First-principles data

DFT (r2SCAN) gives MnLaN$_2$ (Pmmn) (at 600 K) a lattice thermal conductivity κ$_L$ of 4.1 W m-1 K-1, an isotopically pure lattice thermal conductivity of 4.1 W m-1 K-1, a lattice thermal conductivity κ$_L$ for 100 nm grains of 3.2 W m-1 K-1, a thermal diffusivity of the lattice of 1.4 mm²/s, a C$_V$ of 2.92 MJ/(m³ K) and a heat-capacity-weighted anharmonic linewidth-to-frequency ratio in percent of 5.1.
r²SCAN+rVV10 gives palladium(111)/Hf-terminated strontium hafnate (101) (orthorhombic perovskite structure) an equilibrium interface separation d$_{eq}$ of 2.16 Å.
DFT (r2SCAN) gives ZrSn(BO3)2 (R-3) an optical dielectric constant calculated with r2SCAN of 4.25.
AMSET without the carriers' screening of phonons (r²SCAN's bands fitted to HSE06's, with spin-orbit coupling) predicts that CaMg5O6 (C2/m) (temperature: 900, bands: hse06, carriers: electrons, doping: 19) has a S (AMSET, n$_e$ = 10¹⁹ cm⁻³, T = 900 K) of -280 uV/K, an n-type PF_max at 900 K calculated with AMSET of 1.9 μW/(cm K²), a maximum n-type power factor along the best axis at 900 K (AMSET) of 1.9 μW/(cm K²), a best-to-worst-axis S²σ ratio at 900 K from AMSET, at the electron concentration that maximizes the best-axis S²σ of 1.0 and a maximum figure of merit zT under electron doping at 900 K using an assumed lattice thermal conductivity of 0.14.
hybrid DFT (HSE06) gives Co$_{\mathrm{Al}}$ in a-AlN (mean over sites) (remark: this method missed its lab check in oxides; a learned potential made the glass; only 3 of 6 sites gave a value; often inside a band) a vertical (Franck–Condon) -1 → -2 transition level above the VBM of 4.20 eV and a vertical defect level below E$_c$, charge state -1 to -2 of -0.65 eV.
DFT (r2SCAN) predicts that the GaPdY$_2$ (100) surface (P2$_1$/m) (top layer Ga, then Y) has an azimuthally averaged tensile surface stress of 0.7 N/m.
r²SCAN+rVV10 predicts that Hf3SnSe5Te3 (P3m1) has a cell volume per atom of 28 Å³ per atom.
r²SCAN+U predicts that GaMnLaO$_5$ (Pbam) has a magnitude of the Mn quadrupole coupling constant of 21.6 MHz, a highest nuclear quadrupole resonance frequency of manganese of 6.39 MHz, an EFG tensor eigenvalue V$_{zz}$ for Ga of 6.73 ×10²¹ V/m², an electric field gradient asymmetry η at the gallium nucleus of 0.21, a magnitude of the Ga quadrupole coupling constant of 27.8 MHz and a highest nuclear quadrupole resonance frequency of gallium of 14.0 MHz.
hybrid DFT (HSE06) predicts that BIG (Fe$_5$Bi$_3$O$_{12}$) has a calculated smallest direct gap of 3.19 eV.
r²SCAN+U gives Pt$_2$CoO$_6$ (P$\bar{3}$1m) a root-mean-square displacement of Co along one axis at 0 K of 0.040 Å, a root-mean-square displacement of Pt along one axis at 0 K of 0.025 Å and a root-mean-square displacement of O along one axis at 0 K of 0.052 Å.
hybrid DFT (HSE06) gives Bi$_{\mathrm{Y}}$ in a-Y$_2$O$_3$ (remark: this method failed its lab check; a learned potential made the glass) a standard deviation over sites of the +2/+1 transition level above the valence band edge of 0.28 eV, a standard deviation over sites of the +1/0 transition level above the valence band edge of 0.30 eV, a standard deviation over sites of the 0/-1 transition level above the valence band edge of 0.25 eV and a standard deviation over sites of the +2/0 transition level above the valence band edge of 0.28 eV.
r²SCAN+U gives Ni2PdF6 (P42/mnm) a shear modulus G of 29.4 GPa, a Young's modulus of elasticity of 81.3 GPa, a Poisson's ratio of 0.38, a ρ of 5.16 g/cm^3, a modulus of hydrostatic compression of 114 GPa and a Ranganathan–Ostoja-Starzewski anisotropy index of 7.0.
DFT (PBEsol) predicts that Ca2Os2Ge2C (C2/m) (+3.6% shear strain between [010] and [001]) (remark: without LO-TO splitting) has an ω$_{max}$(Γ) of 947 cm-1.
r²SCAN+rVV10 gives HfNI (R$\bar{3}$m) a root-mean-square displacement of Hf along one axis at 0 K of 0.028 Å, a root-mean-square displacement of N along one axis at 0 K of 0.051 Å and a root-mean-square displacement of I along one axis at 0 K of 0.037 Å.
DFT (r2SCAN) predicts that ScV2Ga4 (I4/mmm) (remark: without LO-TO splitting) has an ω$_{max}$(Γ) of 298 cm-1.
DFT (r2SCAN) gives Sr3BiO6 (R-3) (-0.5% uniaxial strain along [0001]) (remark: doubtful: the average over energy may be far from the value at the Fermi level itself, and can even change the other way) an electronic density of states near the Fermi level (within about 0.2 eV) of 1.212 states/eV per atom.
r²SCAN+rVV10 gives C$_{11}$H$_{10}$F$_2$O$_2$ (P$\bar{1}$) an electron occupation of the 2p subshell per carbon atom of 2.7, a mean energy of the filled carbon 2p states measured from the valence band edge of -4.91 eV, an electron occupation of the 1s subshell per hydrogen atom of 0.7, a mean energy of the filled hydrogen 1s states measured from the valence band edge of -5.33 eV, an electron occupation of the 2p subshell per oxygen atom of 4.6 and a mean energy of the filled oxygen 2p states measured from the valence band edge of -4.30 eV.
hybrid DFT (HSE06) gives the RuGaF$_6$ (10$\bar{1}$4) surface (R$\bar{3}$) (top layer F, then F and GaRuF$_2$, from the bulk band edges) an E$_{vac}$ − E$_{CBM}$ of 5.6 eV.
TM predicts that CoTlCl$_3$ (P6$_3$/mmc) has a net magnetic moment μ of 0.6 μB/atom.
DFT (r2SCAN) predicts that ScZrFeCu (F-43m) has a saturation magnetization of 0.088 T and a spin polarization at the Fermi level of -33 %.
DFT (r2SCAN) predicts that Zn$_3$Hf$_3$C (Fd$\bar{3}$m) has an interband ε$_2$ at 3 eV of 10 and an interband ε$_2$ at 5 eV of 11.
DFT (r2SCAN) gives RhPb$_2$NaO$_6$ (R3) a Pb 6s projected DOS at the Fermi level (states/eV per Pb atom) of 0.017, a Pb 6p projected DOS at the Fermi level (states/eV per Pb atom) of 0.024, a Rh 4d projected DOS at the Fermi level (states/eV per Rh atom) of 1.25 and an O 2p projected DOS at the Fermi level (states/eV per O atom) of 0.15.
DFT (r2SCAN) gives CaGeO$_3$ garnet (at 600 K) a κ$_L$ along a of 2.8 W m-1 K-1, a lattice thermal conductivity along the b axis of 2.8 W m-1 K-1 and a κ$_L$ along c of 2.8 W m-1 K-1.
hybrid DFT (HSE06) gives Ti$_2$PbCaO$_6$ (Amm2) a calculated smallest direct gap of 3.71 eV, a calculated band gap with SOC of 3.69 eV and a calculated E$_g$^dir (with SOC) of 3.69 eV.